{"formula": "GdNi₂B₂", "sg": "No. 15", "xc": "r²SCAN", "remark": "the magnetic order is undecided", "total magnetic moment per formula unit [μB]": 7.21}
{"formula": "Co₂Pt", "sg": "No. 12", "xc": "HSEsol", "total magnetic moment per formula unit [μB]": 4.60}
{"formula": "NbOBrCl", "sg": "C2", "xc": "vdW-DF-cx", "total magnetic moment per formula unit [μB]": 0.00}
{"formula": "Fe₇InN₂", "sg": "No. 225", "xc": "PBEsol+SOC", "total magnetic moment per formula unit [μB]": 12.76}
{"formula": "Ba₂Ag₅Zn₅", "sg": "No. 38", "xc": "r²SCAN", "total magnetic moment per formula unit [μB]": 0.00}
{"formula": "Ba₄Mn₃ScO₁₂", "sg": "No. 166", "xc": "r²SCAN+U", "total magnetic moment per formula unit [μB]": 0.00}
{"formula": "Sr3Mn4Ge4", "sg": "I-43m", "xc": "r²SCAN", "total magnetic moment per formula unit [μB]": 0.00}
{"formula": "LaBSe3", "sg": "Pna21", "xc": "r²SCAN+rVV10", "total magnetic moment per formula unit [μB]": 0.00}
{"formula": "Ba₂Sr₂SnTe₅", "sg": "No. 5", "xc": "HSE", "total magnetic moment per formula unit [μB]": 0.00}
{"formula": "Ti₂Pd₂Sn", "sg": "No. 166", "xc": "r²SCAN", "total magnetic moment per formula unit [μB]": 2.11}
{"formula": "TbTe", "sg": "No. 129", "xc": "r²SCAN", "remark": "4f moments left out", "total magnetic moment per formula unit [μB]": 0.00}
{"formula": "Mg₆Ni₃Zn₂InSb₃Te₆", "sg": "No. 156", "xc": "r²SCAN", "total magnetic moment per formula unit [μB]": 0.00}
{"formula": "Tl₂AuTaTe₄", "sg": "No. 121", "xc": "r²SCAN+rVV10", "total magnetic moment per formula unit [μB]": 0.00}
{"formula": "Y₂MgSi₂", "sg": "No. 127", "xc": "r²SCAN", "total magnetic moment per formula unit [μB]": 0.00}
{"formula": "MgFeIr2", "sg": "Fm-3m", "xc": "PBEsol+SOC", "total magnetic moment per formula unit [μB]": 3.98}
{"formula": "MnSn₂F₆", "sg": "No. 15", "xc": "r²SCAN+U+rVV10", "total magnetic moment per formula unit [μB]": 5.00}
{"formula": "Na₂Sr₂CaSnO₆", "sg": "No. 70", "xc": "r²SCAN", "total magnetic moment per formula unit [μB]": 0.00}
{"formula": "Pt₇Sb", "sg": "No. 225", "xc": "r²SCAN", "total magnetic moment per formula unit [μB]": 0.00}
{"formula": "Zn₃Al₂SeS₅", "sg": "No. 8", "xc": "HSE", "total magnetic moment per formula unit [μB]": 0.00}
{"formula": "Pb(OH)4", "sg": "Fdd2", "xc": "r²SCAN+rVV10", "total magnetic moment per formula unit [μB]": 0.00}
{"formula": "Cs₂NaVBr₆", "sg": "No. 225", "xc": "r²SCAN+U+rVV10", "total magnetic moment per formula unit [μB]": 2.0}
{"formula": "TiScBr₆", "sg": "No. 148", "xc": "r²SCAN+D3(BJ)", "remark": "another spin order may be lower", "total magnetic moment per formula unit [μB]": 1.00}
{"formula": "Nb4MoO13", "sg": "Pm", "xc": "r²SCAN", "total magnetic moment per formula unit [μB]": 0.00}
{"formula": "YNiO₃", "sg": "No. 62", "xc": "r²SCAN", "total magnetic moment per formula unit [μB]": 1.0}